According to GGA-PBEsol, a Sb_Si center (site 1 of 3) in Zr2Co12Si7 in P-6 (site fraction 1/14) (remark: doubtful) has a net spin moment of the cell of 0.490 μB and a largest spin moment on one atom of 0.030 μB. At the rVV10 level, a C_N center in rhombohedral boron nitride (site fraction 1/32) shows a net spin moment of the cell of 1 μB and a largest spin moment on one atom of 0.254 μB. At the r²SCAN level, Au substituting for Fe in Cs4FeO3 in P-1 (1 in 4) shows a net spin moment of the cell of 11 μB and a largest spin moment on one atom of 3.267 μB. At the GGA-PBEsol level, a Cu_Mn center in RbMnI3 in P63/mmc (site fraction 1/6) shows a net spin moment of the cell of 4 μB and a largest spin moment on one atom of 4.249 μB. At the mBEEF level, a neutral V_Cs center (10-fold site) in Cs3PdH5 in P4/mbm (36-atom supercell) (remark: doubtful) shows a net spin moment of the cell of 1 μB. At the r²SCAN level, a P_O center in LiNbO3-type zinc metagermanate (site fraction 1/24) shows a net spin moment of the cell of 1 μB and a largest spin moment on one atom of 0.376 μB. At the r²SCAN level, a Sn_Ta center in orthorhombic lanthanum tantalate (site fraction 1/4) shows a net spin moment of the cell of 1 μB and a largest spin moment on one atom of 0.664 μB. At the r²SCAN+D3(BJ) level, an Ir_Si center (site 2 of 2) in SiSe2 (silicon diselenide) in P21/c (site fraction 1/8) (remark: doubtful) shows a net spin moment of the cell of 1 μB. According to TASK, a Ga_C center in NiC4N6 (nickel dicyanamide) in P42/mnm (site fraction 1/16) has a net spin moment of the cell of 7.008 μB and a largest spin moment on one atom of 1.705 μB. At the r²SCAN+rVV10 level, a neutral H_i center in TiGeO4 in Cm (36-atom supercell) shows a net spin moment of the cell of 1 μB and a largest spin moment on one atom of 0.184 μB. At the r²SCAN level, a Cl_Se center in K2AgVSe4 in Fddd (site fraction 1/16) shows a net spin moment of the cell of 1 μB and a largest spin moment on one atom of 1.041 μB. At the HSE level, a Sn_Fe center in Ba2FeTaO6 (barium iron tantalate) in Fm-3m (site fraction 1/4) (remark: not the ground state) shows a net spin moment of the cell of 14 μB and a largest spin moment on one atom of 4.099 μB. According to optB88-vdW, a Cu_Mn center in Cs2MnCl4 (cesium tetrachloromanganate(II)) in C2/m (site fraction 1/4) has a net spin moment of the cell of 4 μB and a largest spin moment on one atom of 4.458 μB. According to HSE, a Hg_Ag center in CrAg3Se4 in P-43m (site fraction 1/12) has a net spin moment of the cell of 5.779 μB and a largest spin moment on one atom of 2.622 μB. At the r²SCAN level, a Na_Ba center in BaAgCrTe3 in P21/m (site fraction 1/4) (remark: doubtful: the moment doesn't fit the electron count, so bands are partly filled on this k-mesh) shows a net spin moment of the cell of 11.61 μB and a largest spin moment on one atom of 3.372 μB. According to GGA-PBEsol, a neutral V_Si center in ZnSiO3 (zinc metasilicate) in Pnma (40-atom supercell) has a net spin moment of the cell of 1.945 μB and a largest spin moment on one atom of 0.124 μB. At the r²SCAN level, a Mn_As center in enargite (Cu3AsS4) (site fraction 1/4) (remark: doubtful: the moment doesn't fit the electron count, so bands are partly filled on this k-mesh) shows a net spin moment of the cell of 2.173 μB and a largest spin moment on one atom of 3.389 μB. According to GGA-PBEsol, a Ta_Te center in Na2SiTeO6 in R3 (site fraction 1/4) has a net spin moment of the cell of 1 μB and a largest spin moment on one atom of 0.114 μB. At the r²SCAN+D3(BJ) level, N substituting for O in Cd2OS in P3m1 (11.1% N) (remark: doubtful) shows a net spin moment of the cell of 0.001 μB and a largest spin moment on one atom of 0.000 μB. At the GGA-PBEsol level, a Rh_Pt center in Ba4PtO6 in R-3c (site fraction 1/4) shows a net spin moment of the cell of 0.994 μB and a largest spin moment on one atom of 0.445 μB. At the HSE level, a neutral Mn_Te center in MnNiSTe in R3m (28-atom supercell) (remark: doubtful) shows a net spin moment of the cell of 30 μB and a largest spin moment on one atom of 4.530 μB.